## ZrNi3P2 (C2/m)
r2SCAN meta-GGA results
mean Bader charge (Zr): 1.74 e
mean Bader charge (Ni): -0.03 e
mean Bader charge (P): -0.83 e

## Mo2Mn3Fe (P63/mmc)
r2SCAN meta-GGA results
mean Bader charge (Mo): 0.26 e
mean Bader charge (Mn): -0.04 e
mean Bader charge (Fe): -0.38 e

## CrTi3S6 (P-31c)
r2SCAN meta-GGA results
mean Bader charge (Cr): 1.30 e
mean Bader charge (Ti): 1.75 e
mean Bader charge (S): -1.09 e

## ZrCo4Ga3 (R-3m)
r2SCAN meta-GGA results
mean Bader charge (Zr): 1.45 e
mean Bader charge (Co): -0.46 e
mean Bader charge (Ga): 0.14 e

## Mg4PdIn3 (P4/mmm)
r2SCAN meta-GGA results
mean Bader charge (Mg): 1.49 e
mean Bader charge (Pd): -2.04 e
mean Bader charge (In): -1.31 e

## Fe2As3S (Pm)
r2SCAN meta-GGA results
mean Bader charge (Fe): 0.47 e
mean Bader charge (As): -0.11 e
mean Bader charge (S): -0.60 e

## GdFe2Si2 (I4/mmm)
r2SCAN meta-GGA results
mean Bader charge (Gd): 1.53 e
mean Bader charge (Fe): 0.05 e
mean Bader charge (Si): -0.81 e

## ScGa2Sn (P4/mmm)
r2SCAN meta-GGA results
mean Bader charge (Sc): 1.44 e
mean Bader charge (Ga): -0.46 e
mean Bader charge (Sn): -0.51 e

## Y2Pd3CuSn4 (P-4m2)
r2SCAN meta-GGA results
mean Bader charge (Y): 1.75 e
mean Bader charge (Pd): -1.08 e
mean Bader charge (Cu): -0.32 e
mean Bader charge (Sn): 0.02 e

## C7H11NO3S (Cc)
r2SCAN+rVV10 results
mean Bader charge (C): 0.19 e
mean Bader charge (H): 0.06 e
mean Bader charge (O): -1.26 e
mean Bader charge (N): -1.33 e
mean Bader charge (S): 3.08 e

## ZnNiFe4O8 (R3m)
r2SCAN+U results
mean Bader charge (Zn): 1.34 e
mean Bader charge (Ni): 1.32 e
mean Bader charge (Fe): 1.90 e
mean Bader charge (O): -1.28 e

## YMg2In (P4/mmm)
r2SCAN meta-GGA results
mean Bader charge (Y): 1.27 e
mean Bader charge (Mg): 0.58 e
mean Bader charge (In): -2.43 e